Computed values

When PbMgCdCl6 (P-31c) is calculated with r2SCAN+rVV10, the calculated band gap is 4.2 eV.
We ran HSEsol on half-Heusler CdLiAs and found that its calculated band gap is 0.7 eV.
When RhYTe (F-43m) is calculated with WC, the calculated band gap is 0.1 eV.
When SbAsO4 (I41/a) is calculated with WC, the calculated band gap is 1.8 eV.
We ran HSE on Cd2Na2O3 (P21/c) and found that its calculated band gap is 1.5 eV.
We ran r²SCAN on Ru11PtBa20O48 (Pm) and found that its calculated band gap is 0.6 eV.
When Al3NbTi2 (P-3m1) is calculated with HSE, the calculated band gap is 0.0 eV.
When CuAg2PSe4 (I-4) is calculated with HSE06+D3, the calculated band gap is 1.5 eV.